First-principles data

r2SCAN+rVV10 predicts that GeTeSe (space group Cc) has a conventional cell volume (12 atoms) of 368.0 Å³.
r2SCAN+rVV10 predicts that Ag2CdSiSeS3 (space group Cm) has a conventional cell volume of 362.4 Å³ and a number of atoms in the cell of 16.
GFN1-xTB (tight binding) predicts that wurtzite BAs has a conventional cell volume (4 atoms) of 52.26 Å³.
r²SCAN predicts that cobalt nickel tin sulfide (CoNi8Sn2S2) (space group I-4m2) has a conventional cell volume of 338.5 Å³ and a number of formula units Z of 2.
HSEsol gives CsLuCdSe3 (space group Cmcm) a conventional cell volume (Z = 4) of 723.8 Å³ and a volume per atom of 30.16 Å³.
PET-MAD-S 1.6 (machine-learned potential) gives the W-Sn compound W5Sn (space group Cmmm) a conventional cell volume (12 atoms) of 198.0 Å³.
GFN1-xTB (tight binding) gives indium gallium nitride (In3GaN4) (space group P-43m) a conventional cell volume of 128.5 Å³ and a number of formula units Z of 1.
PBE predicts that the Ta-Re-Os compound Ta4ReOs3 (space group Im-3m) has a conventional cell volume of 259.8 Å³, a number of atoms in the cell of 16 and a volume per atom of 16.24 Å³.
HSE06 predicts that gallium aluminum phosphide (GaAl2P3) (space group Immm) has a conventional cell volume (12 atoms) of 195.0 Å³.
PBE predicts that H2PbRu2As2O10 (space group C2/m) (remark: not the ground state) has a conventional cell volume (Z = 2) of 418.6 Å³ and a volume per atom of 12.31 Å³.
HSE06 predicts that the Ni-Co compound NiCo (space group Pm-3m) has a conventional cell volume of 22.95 Å³ and a number of formula units Z of 1.
r²SCAN gives ordered Mg0.5Cd0.5SnP2 (space group I-4) a conventional cell volume (16 atoms) of 404.0 Å³.
PBEsol gives B1 InN a conventional cell volume of 100.1 Å³ and a number of atoms in the cell of 8.
PBEsol predicts that B3 ZnO has a conventional cell volume of 94.75 Å³ and a number of formula units Z of 4.
PET-OMAD-S (machine-learned potential) predicts that Cu2SiSe2S (space group Cmc21) has a conventional cell volume (24 atoms) of 457.0 Å³ and a volume per atom of 19.04 Å³.
HSE06 gives the Mg-Cd compound MgCd3 (space group I4/mmm) a conventional cell volume of 174.7 Å³, a number of formula units Z of 2 and a volume per atom of 21.84 Å³.
r2SCAN+rVV10 predicts that CrSbTe4 (space group C2/m) has a conventional cell volume (12 atoms) of 346.4 Å³ and a volume per atom of 28.87 Å³.
PBEsol gives titanium tungsten oxide (TiWO5) (space group Pm) a conventional cell volume of 166.0 Å³ and a number of formula units Z of 2.
SevenNet-l3i5 (machine-learned potential) gives Ni2GeSi (space group P21/m) a conventional cell volume (8 atoms) of 102.9 Å³.
WC gives sodium indium tin fluoride (NaInSnF6) (space group P312) a conventional cell volume of 161.5 Å³ and a number of formula units Z of 1.
r²SCAN gives YRh5 (space group P6/mmm) a conventional cell volume of 99.78 Å³ and a number of atoms in the cell of 6.
r²SCAN predicts that MgGa5 (space group P-62m) has a conventional cell volume (Z = 1) of 109.2 Å³.
r2SCAN+rVV10 predicts that Sn2GeSi (space group P-4m2) has a conventional cell volume of 111.2 Å³, a number of formula units Z of 1 and a volume per atom of 27.79 Å³.
MACE-MPA-0 (machine-learned potential) gives gallium arsenide (GaAs) a conventional cell volume (8 atoms) of 189.0 Å³.